Calculated properties

According to MACE-MPA-0 (machine-learned potential), Ni4Cu3Al7 in P3m1 has a unit cell volume of 191.5 Å³ and a number of atoms in the cell of 14.